crystal & space group & method & result \\
\hline
cubic perovskite BaNbO3 & Pm-3m & MACE-MPA-0 (machine-learned potential) & cell volume 71.52 Å³; number of formula units Z 1 \\
tetragonal ordered Ba0.5Sr0.5Te & P4/mmm & PET-MAD-S 1.6 (machine-learned potential) & volume of the conventional unit cell 162.7 Å³; number of atoms in the cell 4 \\
rhombohedral lead bismuth sulfide (PbBi2S4) & R-3m & rVV10 & cell volume (hexagonal axes, 21 atoms) 566.1 Å³; volume per atom 26.96 Å³ \\
monoclinic RhH2F6 & C2/c & r2SCAN+rVV10 & volume of the conventional unit cell (Z = 4) 401.4 Å³; volume per atom 11.15 Å³ \\
CaY2InO & P4/mmm & HSE06 hybrid DFT & cell volume V (Z = 1) 109.8 Å³ \\
trigonal Pt3Se4Te2 & P3m1 & PBE+D3(BJ) & volume of the unit cell 190.2 Å³; number of formula units Z 1 \\
monoclinic barium strontium indium oxide (BaSrIn4O8) & Pm & HSE06 hybrid DFT & unit-cell volume 213.3 Å³; number of formula units Z 1 \\
MgIn2Se4 & I-4 & HSE06 hybrid DFT & cell volume 406.0 Å³; number of formula units Z 2; volume per atom 29.00 Å³ \\
orthorhombic indium gallium arsenide (InGa3As4) & Amm2 & DFT (PBEsol) & volume of the unit cell 385.1 Å³; number of formula units Z 2; volume per atom 24.07 Å³ \\
tetragonal yttrium rhodium germanide (YRhGe3) & I4mm & MS2 & volume of the conventional unit cell (10 atoms) 186.8 Å³; volume per atom 18.68 Å³ \\
rhombohedral HgSbAs & R3m & r2SCAN+rVV10 & unit cell volume (hexagonal axes) 259.5 Å³; number of formula units Z 3 \\
hexagonal sodium palladium antimonide (NaPd3Sb2) & P6mm & r2SCAN meta-GGA & volume of the unit cell 125.9 Å³; number of atoms in the cell 6 \\
hexagonal strontium niobium oxide (SrNb3O6) & P63/mcm & r2SCAN meta-GGA & unit cell volume 282.8 Å³; number of formula units Z 2; volume per atom 14.14 Å³ \\
cubic zirconium iridium germanide (Zr4Ir7Ge6) & Im-3m & DFT (PBEsol) & cell volume V 539.5 Å³; number of atoms in the cell 34 \\
trigonal scandium oxide (Sc6O) & P-31m & AM05 & conventional cell volume 142.0 Å³; number of atoms in the cell 7 \\
orthorhombic Ge2Si & Imm2 & TM & conventional cell volume (Z = 4) 257.4 Å³ \\